Calculated properties

Formula	Symmetry	Method	Mean linear thermal expansion coefficient at 300 K [10⁻⁶/K]	Mean Grüneisen parameter at 300 K	Heat capacity at constant pressure at 300 K [J/(mol K)]	Entropy at 298.15 K [J/(mol K)]
Ti4CN3	Pm-3m	DFT-PBEsol	6.375	1.771	145.12	109.36
B2 CuSc	Pm3̄m	PET-OMAD-S (machine-learned potential)	13.61	1.541	48.54	74.28